DFT results

Q: What does r2SCAN give for the (100) surface of MgTi3N4 (space group Pm-3m)?
A: The surface formation energy is 1.4 J m⁻².

Q: What does PBEsol give for RuSc3C4 (100) (space group Immm, No. 71)?
A: The surface formation energy is 2.3 J m⁻².

Q: What does r²SCAN+rVV10 give for the (0001) surface of SrCa2P2 (space group P-3m1) (ending in Ca over P)?
A: The surface formation energy is 0.7 J m⁻².

Q: What does r2SCAN give for the (100) surface of orthorhombic MnCoSi (space group Pnma) (ending in Mn over Co)?
A: The surface formation energy is 2.2 J m⁻².

Q: What does r²SCAN+rVV10 give for the (11-20) surface of Ba3AgUS6 (space group R-3c) (ending in 2 Ba over 2 S)?
A: The surface formation energy is 0.7 J m⁻².

Task: estimate the r²SCAN+SOC result for the (100) surface of Cs2ZnSnTe4 (space group I-42m) (4.5 Å film) (remark: doubtful: it includes the strain energy of another functional's geometry).
Answer: surface formation energy 0.2 J m⁻²

Q: What does HSE06 give for InBi2S4I (010) (space group C2/m, No. 12) (5.9 Å film)?
A: The surface formation energy is 0.4 J m⁻².

Q: What does r2SCAN give for AgPd2Pr2 (110) (space group P4/mbm, No. 127)?
A: The surface formation energy is 1.1 J m⁻².

Task: estimate the r2SCAN result for antiperovskite InCo3N (110) (outermost layer a half layer of Co, subsurface CoInN).
Answer: surface formation energy 1.6 J m⁻²

Q: What does r²SCAN+rVV10 give for the (10-11) surface of MgCd2As2 (space group P-3m1)?
A: The surface formation energy is 0.6 J m⁻².

Q: What does r2SCAN give for Ga2ZnTi (212) (space group P4/mmm, No. 123)?
A: The surface formation energy is 1.4 J m⁻².

Task: estimate the r2SCAN result for the (20-1) surface of Sc5SiSe5 (space group C2/m).
Answer: surface formation energy 0.6 J m⁻²